Simulation summary

| crystal | symmetry | method | remark | ΔH_f [eV/atom] | expt. |
|---|---|---|---|---|---|
| Ta4FeCo | I422 | PET-OMat-S (machine-learned potential) | - | -0.2 | - |
| ordered Ba0.75Sr0.25O | No. 221 | DFT (PBEsol) | - | -2.6 | - |
| As2 Ba1 Li4 | No. 166 | r²SCAN+rVV10 | - | -1.0 | - |
| Br8 K3 Mn1 Na3 | No. 166 | r²SCAN+U+rVV10 | - | -1.7 | - |
| Ag1 Pd1 Sc2 | No. 123 | r²SCAN+SOC | - | -0.6 | - |
| BiSbSe4 | C2/m | rev-vdW-DF2 | - | -0.2 | - |
| Ni6GaSi | P4/mmm | r2SCAN meta-GGA | - | -0.4 | - |
| Ba1 Mg4 Pd2 | No. 136 | r2SCAN meta-GGA | - | -0.5 | - |
| W2CuGa | Pmmm | DFT (PBEsol) | - | 0.3 | - |
| C6 Fe1 K2 N6 Ni1 | No. 225 | r2SCAN meta-GGA | - | -0.1 | - |
| Eu1 Ge1 K1 S4 | No. 4 | RPBE | - | -1.1 | - |
| Mg2 O3 Zn1 | No. 71 | r2SCAN meta-GGA | - | -2.5 | - |
| Cu3 In2 Pd4 | No. 12 | optB88-vdW | doubtful: it includes the strain energy of another functional's geometry | -0.3 | - |
| TaRhNiZn | I-4m2 | DFT (PBEsol) | - | -0.4 | - |
| Ag1 Cu4 Ta1 | No. 216 | DFT (PBEsol) | - | 0.1 | - |
| N2 Pt2 Zr3 | No. 194 | r2SCAN meta-GGA | - | -1.3 | - |
| ordered Sn0.5Ge0.25Si0.25 | No. 25 | r2SCAN meta-GGA | - | 0.1 | - |
| monoclinic diboron trisulfide | - | vdW-DF-cx | - | -0.4 | formation enthalpy = -60.3 kcal/mol (298.15 K, crystalline) |
| Al1 Mo2 Ti1 | No. 40 | SCAN | doubtful: it includes the strain energy of another functional's geometry | -0.3 | - |
| RbLiTeF6 | P312 | r2SCAN meta-GGA | - | -2.6 | - |
| La2 Pa2 Te7 | No. 44 | r²SCAN+rVV10 | - | -1.4 | - |
| Cu1 Ni3 Pt6 Ru6 | No. 42 | DFT-LDA | doubtful: it includes the strain energy of another functional's geometry | 0.1 | - |
| FeB2 (iron diboride) | No. 59 | optPBE-vdW | - | -0.2 | - |
| Cu3 Po4 Ta1 | No. 215 | r²SCANh | - | -0.2 | - |